First-principles data

Compound & Symmetry & Method & CIE 1976 lightness & CIELAB a* (+ red, − green) & CIELAB b* & Colour coordinate C* (CIELAB) \\
\hline
BaPd4Au8 & I4/mmm & r2SCAN & 76 & 1 & 4 & 4 \\
Mg2FeCo3 & R-3m & r2SCAN & 85 & -1 & 5 & 5 \\